hexagonal HMn3Rh (P63/mmc, no. 194); r2SCAN; cell volume: 116.3 Å³; number of atoms in the cell: 10
ZrPdGa (P-62m); r2SCAN; cell volume: 156.9 Å³; number of formula units Z: 3